Simulation summary

crystal	symmetry	case	method	result
cubic MgZnIn4O8	F-43m, #216	-	PW91	softest optical mode frequency at q = 0 (negative if unstable) 79.57 cm^-1
Ga2SeS	-	sheet, parallel-stacked bilayer, Se on top of S	SevenNet-l3i5+D3(BJ) (machine-learned potential)	bilayer E_bind per unit area 0.212 J/m²
CaBi2	Cmcm	-	r²SCAN	calculated density 8.13 g/cm3; formation energy ΔEcp relative to the most competing phases 7 meV/atom; energy of cohesion 2.84 eV atom⁻¹; density of states at the Fermi level 0.29 per eV per atom
monoclinic KIn3Cl4	P21/m, #11	-	TASK	calculated energy gap 2.41 eV
hcp Hf	P63/mmc, #194	-	DFT-LDA	density of states within about 0.2 eV of the Fermi energy 0.820 states/eV per atom; avg. Fermi velocity vF 3.834 10⁵ m/s
tetragonal Cu2ZnHfTe4	P-42m, #111	-	r²SCAN	calculated density 6.51 g/cm3; formation energy ΔEcp relative to the most competing phases 35 meV/atom; energy of cohesion 3.61 eV atom⁻¹
tetragonal SrAgCl	P4/nmm, #129	-	r²SCAN, for the best-conducting or the mean polarisation	lowest plasmon energy ħω_p (highest-conductivity or averaged polarization) 3.37 eV
rhombohedral NbWC	R3m, #160	-	r²SCAN	G-modulus 70 GPa; Young's modulus 194 GPa